First-principles data

With r2SCAN+U, we obtain for monoclinic Cs$_{2}$Mo$_{3}$O$_{19}$P$_{5}$ in P2$_{1}$/m a unit cell volume of 894.9 Å³ and a number of atoms in the cell of 58.
Calculations on wurtzite Si$_{0.5}$Ge$_{0.5}$ with GGA-PBE yield a unit cell volume of 88.35 Å³ and a number of atoms in the cell of 4.
Calculations on orthorhombic CoLa$_{3}$Te in Pnma with r2SCAN+rVV10 yield a unit cell volume (20 atoms) of 585.0 Å³.
With GGA-PBE, we obtain for Ag2S in Pn-3m a unit cell volume (6 atoms) of 165.0 Å³ and a volume per atom of 27.50 Å³.
With GGA-PBEsol, we obtain for rhombohedral RuFe$_{4}$Si$_{5}$ in R$\bar{3}$m a unit cell volume (hexagonal axes) of 320.7 Å³ and a number of formula units Z of 3.
With r²SCAN, we obtain for TiTa4Ge3 in I4/mcm a unit cell volume (32 atoms) of 521.0 Å³ and a volume per atom of 16.28 Å³.
With SevenNet-l3i5 (machine-learned potential), we obtain for Ag2AsOF5 in Imm2 a unit cell volume (Z = 2) of 329.8 Å³ and a volume per atom of 18.32 Å³.
Calculations on rhombohedral Li$_{2}$Si in R$\bar{3}$m with GGA-PBE yield a unit cell volume (hexagonal axes) of 300.4 Å³ and a number of atoms in the cell of 18.